{"compound": "BiSbTe2S", "space_group": "R3m, no. 160", "method": "HSE06 with spin–orbit coupling", "thermopower of the undoped material at 300 K assuming DOS-proportional scattering [uV/K]": -42}
{"compound": "YAg2SbS4", "space_group": "P2/m, no. 10", "method": "r²SCAN with spin–orbit coupling", "remark": "The undoped crystal's own electrons and holes change the coefficient by 10 μV/K or more up to 10¹⁸ per cm³ at 600 K and up to 10¹⁹ at 900 K, and the second set's often at heavier doping and lower temperature too. Those values hang on the gap, and on giving electrons and holes the same relaxation time. r2SCAN usually makes a gap too narrow. HSE06 gives these bands a gap of 0.79 eV", "thermopower of the undoped material at 300 K assuming DOS-proportional scattering [uV/K]": 139, "thermopower of the undoped material at 600 K assuming DOS-proportional scattering [uV/K]": 28, "thermopower of the undoped material at 900 K assuming DOS-proportional scattering [uV/K]": -29}
{"compound": "Ag2CdGeTeSe3", "space_group": "Cm, no. 8", "method": "HSE06 with spin–orbit coupling", "thermopower of the undoped material at 600 K assuming DOS-proportional scattering [uV/K]": -544, "thermopower of the undoped material at 900 K assuming DOS-proportional scattering [uV/K]": -354}
{"compound": "RhSbS", "space_group": "P213", "method": "HSE06 with spin–orbit coupling", "thermopower of the undoped material at 900 K assuming DOS-proportional scattering [uV/K]": 698}
{"compound": "HfSe2", "space_group": "R-3m, no. 166", "method": "r²SCAN with spin–orbit coupling", "remark": "The undoped crystal's own electrons and holes change the coefficient by 10 μV/K or more up to 10¹⁸ per cm³ at 600 K and up to 10¹⁹ at 900 K, and the second set's often at heavier doping and lower temperature too. Those values hang on the gap, and on giving electrons and holes the same relaxation time. r2SCAN usually makes a gap too narrow. HSE06 gives these bands a gap of 0.83 eV", "thermopower of the undoped material at 300 K assuming DOS-proportional scattering [uV/K]": 671, "thermopower of the undoped material at 600 K assuming DOS-proportional scattering [uV/K]": 295, "thermopower of the undoped material at 900 K assuming DOS-proportional scattering [uV/K]": 162}
{"compound": "Hf2Pd2AlBi", "space_group": "I-42d, no. 122", "method": "HSE06 with spin–orbit coupling", "thermopower of the undoped material at 300 K assuming DOS-proportional scattering [uV/K]": -859, "thermopower of the undoped material at 600 K assuming DOS-proportional scattering [uV/K]": -418, "thermopower of the undoped material at 900 K assuming DOS-proportional scattering [uV/K]": -277}
{"compound": "LuCuSn", "space_group": "P63mc", "method": "r²SCAN with spin–orbit coupling", "remark": "The undoped crystal's own electrons and holes change the coefficient by 10 μV/K or more up to 10²¹ per cm³ at 300 K, up to 10²¹ at 600 K and up to 10²¹ at 900 K, and the second set's often at heavier doping and lower temperature too. Those values, of which some even have their sign reversed, hang on the overlap, and on giving electrons and holes the same relaxation time. r2SCAN can close a real gap. HSE06 gives these bands no gap", "thermopower of the undoped material at 300 K assuming DOS-proportional scattering [uV/K]": 2, "thermopower of the undoped material at 600 K assuming DOS-proportional scattering [uV/K]": 1, "thermopower of the undoped material at 900 K assuming DOS-proportional scattering [uV/K]": -1}
{"compound": "ZrSe3", "space_group": "Cmcm, no. 63", "method": "r²SCAN with spin–orbit coupling", "remark": "The undoped crystal's own electrons and holes change the coefficient by 10 μV/K or more up to 10¹⁹ per cm³ at 600 K and up to 10²⁰ at 900 K, and the second set's often at heavier doping and lower temperature too. Those values, of which some even have their sign reversed, hang on the gap, and on giving electrons and holes the same relaxation time. r2SCAN usually makes a gap too narrow", "thermopower of the undoped material at 300 K assuming DOS-proportional scattering [uV/K]": -378, "thermopower of the undoped material at 600 K assuming DOS-proportional scattering [uV/K]": -264, "thermopower of the undoped material at 900 K assuming DOS-proportional scattering [uV/K]": -231}
{"compound": "LiBaAs", "space_group": "P-6m2", "method": "HSE06 with spin–orbit coupling", "thermopower of the undoped material at 600 K assuming DOS-proportional scattering [uV/K]": -760, "thermopower of the undoped material at 900 K assuming DOS-proportional scattering [uV/K]": -490}
{"compound": "NdCdGa", "space_group": "P-62m", "method": "r²SCAN with spin–orbit coupling", "remark": "The undoped crystal's own electrons and holes change the coefficient by 10 μV/K or more up to 10²⁰ per cm³ at 300 K, up to 10²¹ at 600 K and up to 10²¹ at 900 K, and the second set's often at heavier doping and lower temperature too. Those values, of which some even have their sign reversed, hang on the overlap, and on giving electrons and holes the same relaxation time. r2SCAN can close a real gap. In the DFT code and without spin-orbit coupling, HSE06 gives these bands no gap", "thermopower of the undoped material at 300 K assuming DOS-proportional scattering [uV/K]": -5, "thermopower of the undoped material at 600 K assuming DOS-proportional scattering [uV/K]": -8, "thermopower of the undoped material at 900 K assuming DOS-proportional scattering [uV/K]": -9}
{"compound": "AgAlTeS", "space_group": "I212121, no. 24", "method": "r²SCAN with spin–orbit coupling", "thermopower of the undoped material at 900 K assuming DOS-proportional scattering [uV/K]": -818}
{"compound": "half-Heusler YPdBi", "method": "r²SCAN with spin–orbit coupling", "remark": "The undoped crystal's own electrons and holes change the coefficient by 10 μV/K or more up to 10¹⁹ per cm³ at 300 K, up to 10²⁰ at 600 K and up to 10²⁰ at 900 K, and the second set's often at heavier doping and lower temperature too. Those values, of which some even have their sign reversed, hang on the gap, and on giving electrons and holes the same relaxation time. HSE06 gives these bands a gap of 0.12 eV", "thermopower of the undoped material at 300 K assuming DOS-proportional scattering [uV/K]": 141, "thermopower of the undoped material at 600 K assuming DOS-proportional scattering [uV/K]": 103, "thermopower of the undoped material at 900 K assuming DOS-proportional scattering [uV/K]": 86}